{"compound": "Na4Pm3TbS8", "space_group": "R-3m", "method": "r2SCAN", "heat of formation [eV/atom]": -2.1}
{"compound": "tetragonal GdNiSb₂ (gadolinium nickel antimonide)", "space_group": "No. 129", "method": "r2SCAN", "heat of formation [eV/atom]": -0.7}
{"compound": "tetragonal Ba₃Sc₂O₆ (barium scandium oxide)", "space_group": "No. 139", "method": "SCAN+rVV10", "remark": "doubtful: it includes the strain energy of another functional's geometry", "heat of formation [eV/atom]": -3.4}
{"compound": "rhombohedral Hf-V-Rh compound Hf₂V₃Rh", "space_group": "No. 166", "method": "r2SCAN", "heat of formation [eV/atom]": -0.4}
{"compound": "trigonal Zr₄In₂BO", "space_group": "No. 164", "method": "PBEsol", "heat of formation [eV/atom]": -1.0}
{"compound": "triclinic Mg₂Zn₃O₈H₈Br₄Cl₂", "space_group": "No. 2", "method": "r2SCAN+rVV10", "heat of formation [eV/atom]": -1.4}
{"compound": "In4NAs2Sb", "space_group": "P-4m2", "method": "PBEsol", "heat of formation [eV/atom]": 0.0}
{"compound": "monoclinic Mg-Pt compound Mg₃Pt₇", "space_group": "No. 12", "method": "SevenNet-0 (machine-learned potential)", "heat of formation [eV/atom]": -0.6}
{"compound": "orthorhombic TaWC₂ (tantalum tungsten carbide)", "space_group": "No. 44", "method": "r2SCAN", "heat of formation [eV/atom]": -0.2}
{"compound": "CsKTe", "space_group": "F-43m", "method": "MACE-MPA-0+D3(BJ) (machine-learned potential)", "heat of formation [eV/atom]": -1.0}
{"compound": "rock-salt LaSe", "space_group": "Fm-3m", "method": "r2SCANh", "heat of formation [eV/atom]": -2.3, "observed": "formation enthalpy = -398.5 kJ/mol (298 K)"}
{"compound": "orthorhombic ZnZrO₃ (zinc zirconium oxide)", "space_group": "No. 29", "method": "r2SCAN", "heat of formation [eV/atom]": -2.9}